DFT results

Na2SiO3 in No. 36 by DFT (r2SCAN) → (n³r)_max 1.44 pm/V, largest electro-optic n³r normalised to the permittivity along the field 0.23 pm/V